Simulation summary

Q: What does r2SCAN+SOC give for a neutral B vacancy (site 2 of 2) in Rh6B2Sn3Bi2 (space group P-62m) (26-atom cell, from the pure elements)?
A: The formation energy is 1.66 eV.

Task: estimate the PBEsol result for a neutral V_Ra center in Ra₂CaSeO₆ (space group Fm3̄m) (40-atom simulation cell, with respect to the elemental phases).
Answer: formation energy 8.42 eV

Task: estimate the LDA result for a neutral V_Si center (site 3 of 6) in SnSi₃C₂Ge₂ (space group Pm) (32-atom simulation cell, with respect to the elemental phases) (remark: doubtful: it includes the strain energy of another functional's geometry).
Answer: formation energy 1.13 eV

Task: estimate the r2SCAN result for a neutral V_Al center in Ti₂AlN (space group R3m) (Al-rich regime).
Answer: formation energy 3.19 eV